Computed values

LaNiSb (P-6m2) | DFT (r2SCAN) | volume of the unit cell (3 atoms) 71.67 Å³ | volume per atom 23.89 Å³
IrSiTi (P-62m) | MACE-MPA-0 (machine-learned potential) | volume of the unit cell (Z = 3) 130.9 Å³
Au2B2CaNaPt6 (P6/mmm) | DFT (r2SCAN) | volume of the unit cell (12 atoms) 199.0 Å³
MgSbF6 (R-3) | DFT (r2SCAN) | volume of the unit cell (hexagonal axes, 24 atoms) 332.6 Å³